Calculated properties

DFT (r2SCAN) run on Mg2Sr6Ba (space group C2/m) finished: elastic constant C11 = 20.4 GPa, elastic constant C12 = 8.0 GPa, elastic constant C13 = 8.2 GPa, elastic constant C22 = 24.5 GPa, elastic constant C23 = 9.4 GPa, elastic constant C33 = 24.1 GPa
DFT (r2SCAN) run on half-Heusler RuTaSb (remark: signs depend on the cell's orientation) finished: r41 (electronic contribution) = -0.50 pm/V
DFT (r2SCAN) run on SnPdRhMn (space group I-4m2) finished: elastic constant C11 = 268 GPa, elastic constant C12 = 85.1 GPa, elastic constant C13 = 133 GPa, elastic constant C33 = 225 GPa, elastic constant C44 = 81.3 GPa, elastic constant C66 = -0.1 GPa
DFT (r2SCAN) run on K2Sb2(SO4)F6 (space group P21/c) finished: formation energy from the elements = -2.31 eV per atom
DFT (r2SCAN) run on calcium ferrite-type strontium indate, temperature: 600 K finished: lattice contribution to the thermal conductivity = 3.5 W/(m·K), κ_L (isotopically pure) = 3.5 W/(m·K), κ_ph with boundary scattering for 100 nm grains = 2.9 W/(m·K), lattice thermal diffusivity = 1.2 mm²/s, isochoric volumetric heat capacity = 2.96 MJ/(m³ K), specific-heat-weighted anharmonic phonon linewidth in percent of frequency = 4.7
r2SCAN+rVV10 run on TiSc2Rb3Te6 (space group C2/m) finished: mean atomic spin moment of titanium including its induced spin density = 1 μB
DFT (r2SCAN) run on SnZn2Ag5 (space group Immm) finished: ħω_p = 7.27 eV, root mean square (RMS) electron velocity on the Fermi surface = 11.3 ×10⁵ m/s, ρ_0 × λ = 11.0 ×10⁻¹⁶ Ω m², minimum plasma energy ħω_p = 6.74 eV, largest principal plasma frequency = 7.78 eV, ρ_0λ along the best axis = 9.60 ×10⁻¹⁶ Ω m²
r2SCAN+U run on Ir2Mn2Ca3O12 (space group P1) finished: spontaneous magnetization = 0.11 T, DOS spin polarization at E_F = 100 %
DFT (r2SCAN) run on Ca6Ag5Bi (space group Immm) finished: volume = 25.9 A^3/atom
PET-OMat-S (machine-learned potential) run on MgSc2Ba (space group Fm-3m) finished: Hill shear modulus = 10.28 GPa, aggregate Young's modulus Y (VRH) = 27.56 GPa, c11 = 32.77 GPa, c12 = 26.96 GPa, c44 = 22.21 GPa, Hill-averaged Poisson ratio = 0.341
r2SCAN+U run on ZnCr3S6O24 (space group R3) finished: bulk modulus B_0 = 59 GPa
DFT (r2SCAN) run on Mg5Ag (space group R32) finished: shortest Mg–Ag bond length = 3.04 Å, smallest magnesium–magnesium separation d_min = 3.06 Å
hybrid DFT (HSE06) run on Gd3Si2O6Cl5 (space group C2/m) finished: computed E_g^dir = 6.28 eV
rVV10 run on SbSeCl (space group P6_3mc), atomically thin sheet, 3 ML finished: cleaving energy = 0.42 J/m^2
DFT (r2SCAN) run on Y2GeSb (space group Cmcm), (001) surface, film thickness 8.2 Å finished: workfunction = 3.50 eV
DFT (r2SCAN) run on Ga2Au8Cu (space group C2/m) finished: ħω_p = 5.88 eV, root mean square (RMS) electron velocity on the Fermi surface = 9.61 ×10⁵ m/s, ρ_0 × λ = 14.4 ×10⁻¹⁶ Ω m², minimum plasma energy ħω_p = 4.63 eV, largest principal plasma frequency = 6.94 eV, ρ_0λ along the best axis = 10.6 ×10⁻¹⁶ Ω m²
DFT (r2SCAN) run on MgZn3Al3 (space group P63/m) finished: V_zz(Mg) = -0.36 ×10²¹ V/m², EFG asymmetry parameter η at the Mg site = 0.00, Mg quadrupolar coupling constant C_Q (absolute value) = 1.74 MHz, position of the highest-frequency peak in the magnesium NQR spectrum = 0.521 MHz, V_zz(Zn) = 2.33 ×10²¹ V/m², EFG asymmetry parameter η at the Zn site = 0.38
r2SCAN with spin–orbit coupling run on Al2Ir2FeTi2Mg (space group P-4m2) finished: magnetocrystalline anisotropy energy per unit volume = 1.01 MJ/m³, magnetic anisotropy energy (MAE) = 0.72 meV per magnetic atom
r2SCAN with spin–orbit coupling run on CdMgTeSe (space group I2_12_12_1), negative charge carriers (e⁻) finished: Seebeck coefficient (1e+18 cm⁻³ doping, 900 K) = -421 μV K⁻¹, Seebeck coefficient (1e+19 cm⁻³ doping, 900 K) = -231 μV K⁻¹, Seebeck coefficient (1e+20 cm⁻³ doping, 900 K) = -85 μV K⁻¹
dielectric-dependent PBE0 run on amorphous Al0.5Sc0.5O0.91N0.39 on 4H-SiC (remark: a learned potential made the glass) finished: computed insulator band gap = 4.887 eV
DFT (r2SCAN) run on SnPd8As2 (space group C2/m) finished: mean Pd Bader volume = 16.1 Å3, mean Sn Bader volume = 16.2 Å3, mean As Bader volume = 14.1 Å3
SevenNet-l3i5 (machine-learned potential) run on MoHf8 (space group I4/mmm), with the lattice vectors of Ta8Mo finished: Hill shear modulus = 24.45 GPa, aggregate Young's modulus Y (VRH) = 70.39 GPa, c11 = 209.7 GPa, c12 = 187.4 GPa, c13 = 187.1 GPa, c33 = 209.2 GPa
DFT (r2SCAN) run on IrPd5 (space group P-6m2) finished: formation energy from the elements = 0.08 eV per atom
DFT (r2SCAN) run on ZrHfSbAs (space group P-3m1) finished: ε_2 at 3 eV excluding the intraband (Drude) term = 15, ε_2 at 5 eV excluding the intraband (Drude) term = 9.2
r2SCAN+rVV10 and r2SCAN run on SnZn2Se4 (space group I-42m) finished: Raman shift of the strongest line = 199 cm-1, area percentage of the strongest Raman peak = 41, scattering efficiency of the strongest Raman line = 5700 ×10⁻⁹ per cm per sr, Raman efficiency summed over all modes = 14000 ×10⁻⁹ per cm per sr, average ion-clamped dielectric constant = 7.13
DFT (r2SCAN) run on Ta5Mo4Zn (space group P4/mmm) finished: mean Bader charge on tantalum atoms = 0.60 e, mean Bader charge on molybdenum atoms = -0.58 e, mean Bader charge on zinc atoms = -0.68 e
DFT (r2SCAN) run on Np3ScNa4S8 (space group R-3m) finished: spontaneous magnetization = 0.38 T
DFT (r2SCAN) run on Cr13V2 (space group P-1) finished: crystallographic density D_x = 6.65 g/cm3
DFT (r2SCAN) run on Nb2LiNaO4 (space group P-3m1) finished: r2SCAN gap without SOC = 1.81 eV
r2SCAN+rVV10 run on AlMg2AgTe4 (space group I-42m), temperature: 300 K finished: 100 × F_cubic/F_harmonic at classical thermal displacements = 22, percent 4-phonon contribution to τ⁻¹ of heat-carrying phonons = 23, tunnelling contribution as a percentage of thermal conductivity = 3
DFT (r2SCAN) run on Ag2PdLa2 (space group Amm2) finished: bare Drude plasma energy = 3.50 eV, lowest principal unscreened plasma frequency = 3.03 eV, lowest plasmon energy ħω_pl = 10.62 eV, LSPR quality factor −ε′/ε″ (λ = 633 nm) = 0.41, solar-weighted absorptance of an optically thick sample = 42 %, visible transmittance T_vis at a film thickness of 10 nm = 42 %
r2SCAN+rVV10 run on LaTlSe2 (space group P6_3/mmc) finished: energy above the convex hull = 7 meV per atom, cohesive energy of the solid = 4.63 eV per atom, crystallographic density D_x = 6.55 g/cm3, heat of formation with spin-orbit effects included = -1.601 eV per atom